antiperovskite Ca3NBi [Pm-3m] by r2SCAN+rVV10 → volume of the unit cell 116.5 Å³, number of atoms in the cell 5, volume per atom 23.29 Å³
LiFeN [Pmma] by DFT-r2SCAN → unit-cell volume (6 atoms) 65.28 Å³
La2Th3 [R-3m, rhombohedral] by r2SCAN+rVV10 → cell volume (hexagonal axes) 491.4 Å³, number of atoms in the cell 15
Heusler LuAu2In by DFT-r2SCAN → unit cell volume (Z = 4) 323.7 Å³
WO3 [Pbcm, orthorhombic] by DFT-HSE06 → conventional cell volume 443.8 Å³, number of formula units Z 8
Hf3AuC2 [P63/mmc, hexagonal] by DFT-r2SCAN → cell volume 181.2 Å³, number of atoms in the cell 12
InAlP2 [Pmm2, orthorhombic] by DFT (LDA) → unit cell volume 266.7 Å³, number of formula units Z 3
RhGa5 [I4/mcm, tetragonal] by DFT-r2SCAN → unit-cell volume 400.6 Å³, number of formula units Z 4
half-Heusler TiIrAs [F-43m, cubic] by PET-OMAD-S (machine-learned potential) → volume of the unit cell 203.1 Å³, number of atoms in the cell 12
MgPd5Pt6 [Immm, orthorhombic] by DFT-r2SCAN → unit cell volume (Z = 2) 362.2 Å³
Si [R-3m] by DFT-PBEsol → volume of the unit cell (hexagonal axes, 9 atoms) 126.6 Å³
HfZrV2Sn2 [Cmcm] by DFT-HSE06 → volume of the conventional unit cell 459.5 Å³, number of atoms in the cell 24
MgYAg2 [Fm-3m, cubic] by PET-MAD-S 1.6 (machine-learned potential) → cell volume 342.1 Å³, number of formula units Z 4, volume per atom 21.38 Å³
Mn2RuGe [F-43m, cubic] by DFT-r2SCAN → conventional cell volume (16 atoms) 216.2 Å³, volume per atom 13.51 Å³
ordered MoSe0.5Te1.5 [Pmn21, orthorhombic] by vdW-DF-C09 → cell volume 288.5 Å³, number of atoms in the cell 12
ordered Na0.8Li0.2F [R-3m, rhombohedral] by DFT-PBEsol → unit-cell volume (hexagonal axes) 345.0 Å³, number of atoms in the cell 30
LiTlO2 [R-3m] by r2SCAN+rVV10 → unit cell volume (hexagonal axes) 140.6 Å³, number of atoms in the cell 12
YBeC4 [I41/amd, tetragonal] by DFT-r2SCAN → volume of the conventional unit cell 267.8 Å³, number of atoms in the cell 24
Ba4SiCl4 [C2/m, monoclinic] by r2SCAN+D3(BJ)-ATM → unit-cell volume (Z = 2) 713.6 Å³
ZrCu2Ga [Fm-3m] by HISS+SOC → conventional cell volume 237.1 Å³, number of atoms in the cell 16, volume per atom 14.82 Å³
BaTiSe3 [P3m1, trigonal] by DFT-PBEsol → cell volume V (5 atoms) 130.6 Å³
RbNaAgCl3 [P21/m] by r2SCAN+rVV10 → unit cell volume 317.3 Å³, number of atoms in the cell 12, volume per atom 26.44 Å³
ordered Ga0.5Al0.5Te [P63mc, hexagonal] by r2SCAN+D4 → unit-cell volume (8 atoms) 248.3 Å³
CrNi2Pb3 [I41/amd, tetragonal] by DFT-PBE → volume of the unit cell 986.4 Å³, number of formula units Z 8, volume per atom 20.55 Å³
SrSnO2 [P21/m, monoclinic] by DFT-PBEsol → unit cell volume (Z = 2) 162.5 Å³
TiSnSi2O8 [P3, trigonal] by rigid-ion Morse (force field) → cell volume V (12 atoms) 234.1 Å³, volume per atom 19.51 Å³
BaCaB4F16 [C2/m] by DFT (LDA) → cell volume 466.8 Å³, number of atoms in the cell 44, volume per atom 10.61 Å³
LaPt2Ga [R-3m, rhombohedral] by DFT-PBEsol → conventional cell volume (hexagonal axes, Z = 3) 243.8 Å³
TiSO5 [Pnma, orthorhombic] by MACE-MPA-0+D3(BJ) (machine-learned potential) → unit cell volume 391.9 Å³, number of formula units Z 4
beta-Ga2O3 [C2/m, monoclinic] by MACE-MPA-0 (machine-learned potential) → volume of the conventional unit cell 218.6 Å³, number of atoms in the cell 20
Fe3Co3Pt2 [Pmm2, orthorhombic] by DFT-PBEsol → unit-cell volume 98.41 Å³, number of formula units Z 1, volume per atom 12.30 Å³
HfZrPt2AlBi [I-4, tetragonal] by DFT-PBEsol → volume of the conventional unit cell 501.2 Å³, number of formula units Z 4